Simulation summary

TaNb₂In in P4/mmm, No. 123
functional: DFT (r2SCAN)
bulk resistivity times mean free path along the axis where the product is largest: 23.6 ×10⁻¹⁶ Ω m²

Zr2TiMo3N6 in P312, S substituting for N, 1 in 18
functional: DFT-PBEsol
D(E) averaged from about 0.4 eV below to about 0.4 eV above E_F: 0.355 states/eV per atom

FePa₂S₆ in P2₁/c, No. 14
functional: r²SCAN shifted to the HSE06 gap
calculated absorption threshold measured from the band-gap energy: 0.06 eV
lowest photon energy with direct absorption coefficient α_dir ≥ 10 μm⁻¹: 1.47 eV
α_dir(589 nm): 32 per μm
η_max of an ideal 0.5 μm thick solar cell (direct transitions only): 31.4 %

HfSSe in C2/m, No. 12, two-dimensional (2D) nanosheet, 1-layer-thick film
functional: PET-MAD-S 1.6+D3(BJ) (machine-learned potential)
cleavage energy E_cl: 0.34 J m⁻²

magnesium hydrogen sulfate in P2₁/c, No. 14
functional: DFT (r2SCAN)
static dielectric constant: 4.6

Tl₂Bi₂Se₅ in P-3m1, No. 164
functional: LDA (VWN)
D(E) averaged from about 0.2 eV below to about 0.2 eV above E_F: 0.338 states/eV per atom

LaBrI₂ in Cmcm, No. 63, two-dimensional (2D) nanosheet, 2-layer
functional: MACE-MPA-0+D3(BJ) (machine-learned potential)
cleavage energy E_cl: 0.20 J m⁻²

SrSc₄Au₅ in P4/mmm, No. 123
functional: DFT (r2SCAN)
modulus of rigidity: 35.6 GPa
Young's modulus: 95.1 GPa
Poisson ratio: 0.33
mass per unit volume: 10 g/cm³
incompressibility K: 95.5 GPa
A_U: 0.17

PtSiS3 in C2/m
functional: r²SCAN+rVV10
mean distance d_avg of the 4 nearest atoms from the Pt site: 2.322 angstrom

Y2TeSeF2 in C2/m, +1% biaxial strain in the (010) plane
functional: DFT (r2SCAN)
strain energy per atom: 1.859 meV per atom
⟨σ_∥⟩ (tension positive): 1.290 GPa

Ti₄GaAl₅ in P4/m, No. 83
functional: DFT (r2SCAN)
free-carrier plasma energy without interband screening: 3.23 eV
lowest principal unscreened plasma frequency: 3.03 eV
first (lowest) plasmon energy: 16.67 eV
α_s (opaque sample): 44 %
luminous transmittance of a 10 nm thick film: 24 %
hyperbolic bandwidth: 0.00 eV

Na₂AgSnCl₈ in P-1, No. 2
functional: r²SCAN+rVV10
n-type DOS effective mass: 11 m₀
electron effective density of states (Nc) at 300 K: 8.8e+20 cm^-3
E(next same-spin CB) − E(lowest CB): 1.70 eV
hole effective mass: 22 m₀
DOS effective mass m*_DOS (holes): 13 m₀
N_v at 300 K: 1.2e+21 cm^-3

LiYSeTe in P3m1, No. 156
functional: PET-MAD-S 1.6 (machine-learned potential)
lowest zone-centre optic mode frequency (negative when imaginary): 86.74 cm⁻¹
direction-averaged lattice contribution to the thermal conductivity at 300 K: 6.605 W m⁻¹ K⁻¹
in-plane (⊥ c) lattice thermal conductivity at 300 K: 8.060 W m⁻¹ K⁻¹
c-axis κ_lat at 300 K: 3.695 W m⁻¹ K⁻¹
average lattice thermal conductivity of the isotopically pure crystal at 300 K: 6.751 W m⁻¹ K⁻¹

LaFeSi₂ in R-3m, No. 166
functional: DFT (r2SCAN)
CIE L*: 72
a*: 0.00
b*: 3
CIELAB chroma C*: 3

Y₃ZnC in Pm-3m, No. 221
functional: DFT (r2SCAN)
main component V_zz of the EFG tensor at Y: -24.2 ×10²¹ V/m²
Y quadrupolar asymmetry parameter η_Q: 0.00
main component V_zz of the EFG tensor at Zn: 0.00 ×10²¹ V/m²
main component V_zz of the EFG tensor at C: 0.00 ×10²¹ V/m²

CaZrP₂O₈ in C2/m, No. 12
functional: MACE-MPA-0 (machine-learned potential)
remark: without LO-TO splitting
highest phonon wavenumber at q = 0 (without LO–TO splitting): 1149 cm⁻¹

LaV₂Ge₂ in I4/mmm, No. 139
functional: DFT (r2SCAN)
CIE L*: 76
a*: -4
b*: 6
CIELAB chroma C*: 7

RbPt₂Se₃ in R-3m, No. 166, negative charge carriers (e⁻)
functional: HSE06 + SOC
maximum S²σ/τ at 300 K: 8.7 ×10¹⁰ W/(m K² s)
maximum S²σ/τ at 600 K: 23 ×10¹⁰ W/(m K² s)
maximum S²σ/τ at 900 K: 37 ×10¹⁰ W/(m K² s)

LaScZn₁₀ in Pmmm, No. 47
functional: DFT (r2SCAN)
volume-normalised absorption cross-section of a small spherical particle in water over 400–700 nm: 12 μm²/μm³
volume-normalised absorption cross-section of a small spherical particle in water over 700–1350 nm: 4.8 μm²/μm³

Sc₂Rh₂Ga in Immm, No. 71
functional: DFT (r2SCAN)
imaginary part of the interband dielectric function at 0.5 eV: 85
imaginary part of the interband dielectric function at 0.75 eV: 38
imaginary part of the interband dielectric function at 1 eV: 19
imaginary part of the interband dielectric function at 1.25 eV: 14
imaginary part of the interband dielectric function at 1.5 eV: 15
imaginary part of the interband dielectric function at 2 eV: 15

Sc4AsS3 in I4/mmm, (101) surface, ending in ScS over ScS and ScAs
functional: DFT (r2SCAN)
work function Φ: 2.57 eV

Sr₃SeTe₂ in P-3m1, No. 164, fixed Ba₃SeTe₂ cell
functional: PBE0
calculated minimum direct band gap: 3.405 eV

silver hexafluoroantimonate in P-31c, No. 163
functional: DFT (r2SCAN)
main component V_zz of the EFG tensor at F: 15.9 ×10²¹ V/m²
F quadrupolar asymmetry parameter η_Q: 0.09

KNaMn₂Cl₆ in C2/c, No. 15
functional: r²SCAN+U+rVV10
calculated E_g^dir: 4.71 eV

CdPH in Ama2, No. 40
functional: DFT (r2SCAN)
unsigned quadrupole coupling constant (QCC) of H: 0.122 MHz
max. NQR freq. (H): 0.092 MHz

SrV₂(P₂O₇)₂ in P-1, No. 2
functional: r²SCAN+U
magnetic moment per atom: 0.19 μB/atom

Ga₃Al₅As₈ in Cm, No. 8
functional: HSEsol
calculated widest band gap in the vicinity of the Fermi level: 1.810 eV
calculated gap between the highest occupied and lowest unoccupied levels: 1.810 eV

Pd₉GaSn₂ in P4/mmm, No. 123
functional: DFT (r2SCAN)
calculated band gap with SOC: 0.00 eV

PbP2O7 in P-1
functional: hybrid DFT (HSE06)
calculated E_g: 4.05 eV

BaHf₄N₆ in Cmcm, No. 63
functional: DFT (r2SCAN)
d_NN(Hf–N): 2.03 angstrom
d_NN(Ba–N): 2.65 angstrom

double perovskite barium magnesium tungstate in Fm-3m, No. 225, La_Ba center
functional: r²SCAN with HSE06 band edges
remark: further charges may be stable
unpaired electron count at charge +1: 0.00
unpaired electron count at charge 0: 1

K₂Na₄Fe₂O₅ in P4₂/mnm, No. 136
functional: r²SCAN+U
m_h* (ab plane): 10 m₀
c-axis hole effective mass: 6.9 m₀